BaCu2B2O6 in I4/mcm, #140 by PBE (remark: not the ground state) => total spin moment 2.00 μB per formula unit